Calculated properties

Task: estimate the r2SCAN result for CaPt₃As (space group P4/nmm).
Answer: Pt 5d orbital occupancy per atom 9.1, EF-referenced center of mass of the occupied Pt 5d partial DOS -3.32 eV, As 4s orbital occupancy per atom 1.6, EF-referenced center of mass of the occupied As 4s partial DOS -12.62 eV, As 4p orbital occupancy per atom 3.7 and EF-referenced center of mass of the occupied As 4p partial DOS -5.07 eV

Q: What does r2SCAN give for K₃BeH₅ (space group I4/mcm)?
A: The K 3p orbital occupancy per atom is 6.0, the normalized first moment of the occupied K 3p projected density of states about the VBM is -12.99 eV, the H 1s orbital occupancy per atom is 1.3 and the normalized first moment of the occupied H 1s projected density of states about the VBM is -1.51 eV.

Task: estimate the r2SCAN result for ordered SrMg₀.₇₅Zn₀.₂₅ (space group P4/mmm).
Answer: Zn 3d orbital occupancy per atom 10 and EF-referenced center of mass of the occupied Zn 3d partial DOS -7.12 eV

Q: What does r²SCAN+rVV10 give for TlNpH₂Br₈ (space group P1̄)?
A: The H 1s orbital occupancy per atom is 0.5, the normalized first moment of the occupied H 1s projected density of states about the VBM is -5.08 eV, the Br 4p orbital occupancy per atom is 5.2 and the normalized first moment of the occupied Br 4p projected density of states about the VBM is -1.66 eV.

Task: estimate the r2SCAN result for Tb₃Rh₄Ge₁₃ (space group Pm3̄n).
Answer: Ge 4p orbital occupancy per atom 2.6 and EF-referenced center of mass of the occupied Ge 4p partial DOS -3.55 eV

Task: estimate the r2SCAN result for CsNaTiO₃ (space group Cmcm).
Answer: Cs 5p orbital occupancy per atom 5.9, normalized first moment of the occupied Cs 5p projected density of states about the VBM -6.80 eV, Ti 3d orbital occupancy per atom 2.1, normalized first moment of the occupied Ti 3d projected density of states about the VBM -2.24 eV, O 2p orbital occupancy per atom 5.0 and normalized first moment of the occupied O 2p projected density of states about the VBM -1.51 eV

Task: estimate the r2SCAN result for Na4InRh3O8 (space group R-3m).
Answer: O 2p orbital occupancy per atom 5.0 and normalized first moment of the occupied O 2p projected density of states about the VBM -3.98 eV

Task: estimate the r2SCAN result for YScInAl (space group F-43m).
Answer: Y 4d orbital occupancy per atom 2.4, EF-referenced center of mass of the occupied Y 4d partial DOS -2.29 eV, Sc 3d orbital occupancy per atom 1.8, EF-referenced center of mass of the occupied Sc 3d partial DOS -1.58 eV, In 5s orbital occupancy per atom 1.1 and EF-referenced center of mass of the occupied In 5s partial DOS -6.22 eV

Task: estimate the r2SCAN result for NaSrMnH6 (space group F-43m).
Answer: Mn 3d orbital occupancy per atom 5.8, normalized first moment of the occupied Mn 3d projected density of states about the VBM -2.61 eV, H 1s orbital occupancy per atom 1.4 and normalized first moment of the occupied H 1s projected density of states about the VBM -3.88 eV

Task: estimate the r²SCAN+U result for CuZnP₂O₇ (space group P1̄).
Answer: Cu 3d orbital occupancy per atom 9.2, normalized first moment of the occupied Cu 3d projected density of states about the VBM -3.00 eV, Zn 3d orbital occupancy per atom 10, normalized first moment of the occupied Zn 3d projected density of states about the VBM -4.11 eV, P 3p orbital occupancy per atom 1.1 and normalized first moment of the occupied P 3p projected density of states about the VBM -5.57 eV

Task: estimate the r2SCAN result for Pb₄LaSb₃O₁₃ (space group R3m).
Answer: La 4f orbital occupancy per atom 0.2, normalized first moment of the occupied La 4f projected density of states about the VBM -1.66 eV, Sb 5s orbital occupancy per atom 0.7, normalized first moment of the occupied Sb 5s projected density of states about the VBM -8.17 eV, Sb 5p orbital occupancy per atom 1.1 and normalized first moment of the occupied Sb 5p projected density of states about the VBM -4.70 eV

Q: What does r2SCAN give for Rb₃BaZn₂F₉ (space group P3̄m1)?
A: The F 2p orbital occupancy per atom is 5.8 and the normalized first moment of the occupied F 2p projected density of states about the VBM is -2.10 eV.